Computed values

With r2SCAN shifted to the HSE06 gap, we obtain for HfMg₂O₄ [C2/m, no. 12] a principal refractive index at 589 nm (23° from a) of 1.72, a refractive index n for 589 nm light polarised at 40° to the c axis of 1.81 and a refractive index n along [010] at λ = 589 nm of 1.83. With r2SCAN+U shifted to the HSE06 gap, we obtain for CaFeSi2O6 [C2/c] a principal refractive index at 589 nm (35° from a) of 1.75, a refractive index n along [010] at λ = 589 nm of 1.76 and a refractive index n for 589 nm light polarised at 50° to the c axis of 1.78. Experimentally, CaFeSi2O6 (C2/c) has a refractive index of 1.73 (hedenbergite (clinopyroxene), at 589 nm, anisotropic crystal). Calculations on bismuth titanate (Bi₄Ti₃O₁₂) [C2/m, no. 12] with r2SCAN shifted to the HSE06 gap yield a refractive index n for 589 nm light polarised at 46° to the c axis of 2.39, a refractive index n along [010] at λ = 589 nm of 2.50 and a principal refractive index at 589 nm (39° from a) of 2.52. Experiment gives Bi4Ti3O12 (phase not stated) a refractive index of 2.6725 (at 589 nm). With r2SCAN shifted to the HSE06 gap, we obtain for As₂LaO₆Rb₃ [P3̄m1, no. 164] a refractive index perpendicular to the c axis at 589 nm of 1.85 and a refractive index n in the crystallographic c direction at λ = 589 nm of 1.77. Calculations on AsLaSSr [R3m, no. 160] with r2SCAN+rVV10 shifted to the HSE06 gap yield a refractive index perpendicular to the c axis at 589 nm of 3.19 and a refractive index n in the crystallographic c direction at λ = 589 nm of 3.26. With r2SCAN+rVV10 shifted to the HSE06 gap, we obtain for Cs₂FI [P4/nmm, no. 129] a refractive index perpendicular to the c axis at 589 nm of 1.70 and a refractive index n in the crystallographic c direction at λ = 589 nm of 1.69. Calculations on LiO₅PZr [C2/c, no. 15] with r2SCAN shifted to the HSE06 gap yield an index of refraction for 589 nm light polarized perpendicular to the bc-plane of 1.68, a refractive index n along [010] at λ = 589 nm of 1.72 and a refractive index n in the crystallographic c direction at λ = 589 nm of 1.83. Calculations on Al₂Cl₈RbTl [R3̄, no. 148] with r2SCAN shifted to the HSE06 gap + SOC yield a refractive index perpendicular to the c axis at 589 nm of 1.72 and a refractive index n in the crystallographic c direction at λ = 589 nm of 1.71. With r2SCAN+rVV10 shifted to the HSE06 gap, we obtain for C₄H₂N₅O₆Rb [Pc, no. 7] a principal refractive index at 589 nm (18° from a) of 1.70, a refractive index n along [010] at λ = 589 nm of 1.80 and a refractive index n for 589 nm light polarised at 48° to the c axis of 1.97. Calculations on AgSbO3 [C2/m] with r2SCAN shifted to the HSE06 gap yield a principal refractive index at 589 nm (44° from a) of 2.05, a refractive index n along [010] at λ = 589 nm of 2.06 and a refractive index n for 589 nm light polarised at 20° to the c axis of 2.08. Calculations on Bi3CoO6 [Cmc21] with r2SCAN+U shifted to the HSE06 gap yield a refractive index along the a axis at 589 nm of 2.52, a refractive index n along [010] at λ = 589 nm of 2.46 and a refractive index n in the crystallographic c direction at λ = 589 nm of 2.66. Calculations on lanthanum chloromolybdate (LaMoO₄Cl) [C2/m, no. 12] with r2SCAN shifted to the HSE06 gap yield a refractive index n along [010] at λ = 589 nm of 1.87, a refractive index along c* at a wavelength of 589 nm of 1.99 and a refractive index along the a axis at 589 nm of 2.00. Calculations on Cs₂Mo₇O₂₂ [C2/c, no. 15] with r2SCAN shifted to the HSE06 gap yield a refractive index n along [010] at λ = 589 nm of 2.11, a refractive index along the a axis at 589 nm of 2.11 and a refractive index along c* at a wavelength of 589 nm of 2.18. Calculations on BiCl₆Sb [P1, no. 1] with r2SCAN shifted to the HSE06 gap + SOC yield a refractive index at 589 nm in a direction 24° from the b axis of 2.07, a refractive index n for 589 nm light polarised at 23° to the c axis of 2.23 and a principal refractive index at 589 nm (22° from a) of 2.31. With r2SCAN+U+rVV10 shifted to the HSE06 gap, we obtain for Ba₂Cl₈MnTl [P1̄, no. 2] a principal refractive index at 589 nm (43° from a) of 1.87, a principal refractive index at 589 nm (47° from a) of 2.12 and a refractive index n for 589 nm light polarised at 44° to the c axis of 2.16. With r2SCAN+rVV10 shifted to the HSE06 gap, we obtain for BrClCs₄F₂ [P2/m, no. 10] a refractive index n along [010] at λ = 589 nm of 1.62, a refractive index along the a axis at 589 nm of 1.62 and a refractive index along c* at a wavelength of 589 nm of 1.64.